Simulation summary

tetragonal Y8Ge5Sb (space group I-4)
functional: r²SCAN
states at the Fermi level: 0.57 per eV per atom

ZrNb4Ir5 (space group P4/mmm)
functional: r²SCAN
states at the Fermi level: 0.81 per eV per atom

tetragonal LaZrTaIr2 (space group I-4m2)
functional: r²SCAN
states at the Fermi level: 0.55 per eV per atom

orthorhombic V3Ru7 (space group Immm)
functional: r²SCAN
states at the Fermi level: 0.85 per eV per atom

Zr2CoAs (space group P21/m)
functional: r²SCAN
states at the Fermi level: 0.59 per eV per atom

LaPt4Zn2Al (space group R-3m)
functional: r²SCAN
states at the Fermi level: 0.39 per eV per atom

tetragonal LaRu2As2 (space group P4/nmm)
functional: r²SCAN
states at the Fermi level: 0.63 per eV per atom

monoclinic TiV5C6 (space group C2/m)
functional: r²SCAN
states at the Fermi level: 0.51 per eV per atom

tetragonal YPt2Cu2 (space group I4/mmm)
functional: r²SCAN
states at the Fermi level: 0.28 per eV per atom

tetragonal TaMnIrZn (space group I-4m2)
functional: r²SCAN
states at the Fermi level: 0.10 per eV per atom

tetragonal LaNiPdSb2 (space group P4/nmm)
functional: r²SCAN
states at the Fermi level: 0.34 per eV per atom

tetragonal AgIn2Sn (space group P4/mmm)
functional: r²SCAN
states at the Fermi level: 0.36 per eV per atom

tetragonal Sc5Cu2Sb (space group I4/mcm)
functional: r²SCAN
states at the Fermi level: 1.03 per eV per atom

orthorhombic ZrPt4 (space group Imma)
functional: r²SCAN
states at the Fermi level: 0.57 per eV per atom

CaNiAl2 (space group Cmcm)
functional: r²SCAN
states at the Fermi level: 0.45 per eV per atom

Nd2Fe15Co2 (space group R-3m)
functional: r²SCAN
states at the Fermi level: 0.64 per eV per atom

tetragonal V4Ru5Ga (space group P4/mmm)
functional: r²SCAN
states at the Fermi level: 0.81 per eV per atom

rhombohedral LaYPTe (space group R3m)
functional: r²SCAN+rVV10
states at the Fermi level: 0.56 per eV per atom

monoclinic TiV4Mo (space group P2_1/m)
functional: r²SCAN
states at the Fermi level: 0.75 per eV per atom

Rh3Pt4Cu2 (space group C2/m)
functional: r²SCAN
states at the Fermi level: 1.15 per eV per atom

trigonal Ti5V7 (space group P-3m1)
functional: r²SCAN
states at the Fermi level: 1.34 per eV per atom

cubic NbMn4Ga (space group F-43m)
functional: r²SCAN
states at the Fermi level: 0.77 per eV per atom

orthorhombic Y2NiAlSi (space group Imm2)
functional: r²SCAN
states at the Fermi level: 0.57 per eV per atom

tetragonal Mg2In9Sn (space group P4/mmm)
functional: r²SCAN
states at the Fermi level: 0.37 per eV per atom